First-principles data

Within PET-OMAD-S (machine-learned potential), CuAgGa2Se4 (space group Fmm2) is found to have a conventional cell volume (32 atoms) of 732.4 Å³ and a volume per atom of 22.89 Å³.
trigonal CI<sub>2</sub>La<sub>2</sub> (space group #164) was studied in DFT (PBE), where its unit cell volume equals 174.7 Å³ and its number of formula units Z equals 1.
orthorhombic BaO<sub>5</sub>Sm<sub>2</sub>Zn (space group #62) was studied in DFT-LDA, where its unit cell volume (Z = 4) equals 499.7 Å³ and its volume per atom equals 13.88 Å³.
Within DFT-LDA, HgMoO4 (space group C2/c) (remark: doubtful: it relaxed to a cell whose proportions differ from the given one's by over 8%) is found to have a unit-cell volume (24 atoms) of 309.2 Å³.
Mg2FeWO6 (space group P1) was studied in r2SCAN+U, where its unit cell volume equals 217.0 Å³, its number of atoms in the cell equals 20 and its volume per atom equals 10.85 Å³.
Within r2SCAN meta-GGA, orthorhombic Ba<sub>5</sub>CsKNb<sub>8</sub>O<sub>26</sub> (space group #44) is found to have a volume of the unit cell (82 atoms) of 1251 Å³.
orthorhombic Si<sub>2</sub>TaTi (space group #71) was studied in PET-MAD-S 1.6 (machine-learned potential), where its cell volume (8 atoms) equals 119.8 Å³ and its volume per atom equals 14.98 Å³.
Within r2SCAN meta-GGA, Ni6SiO8 (space group Fm-3m) is found to have a unit cell volume of 561.6 Å³, a number of atoms in the cell of 60 and a volume per atom of 9.360 Å³.
orthorhombic InAsO<sub>4</sub> (indium arsenate) (space group #65) was studied in DFT-LDA, where its conventional cell volume (12 atoms) equals 128.8 Å³.
Within DFT (PBEsol), monoclinic GeO<sub>8</sub>SiSn<sub>2</sub> (space group #5) is found to have a volume of the unit cell (24 atoms) of 378.9 Å³.
Within rev-vdW-DF2, tetragonal ITe<sub>3</sub> (space group #129) is found to have a unit cell volume (8 atoms) of 283.3 Å³.
trigonal LaScO<sub>3</sub> (lanthanum scandate) (space group #156) was studied in WC, where its volume of the conventional unit cell (5 atoms) equals 67.86 Å³.